First-principles data

Task: estimate the r2SCAN+rVV10 result for monoclinic Al$_2$Te$_3$ (P2$_1$/m, no. 11).
Answer: unit cell volume 328.8 Å³, number of atoms in the cell 10 and volume per atom 32.88 Å³

Q: What does r2SCAN+rVV10 give for spinel Ho$_2$CdS$_4$?
A: The unit cell volume is 1385 Å³ and the number of formula units Z is 8.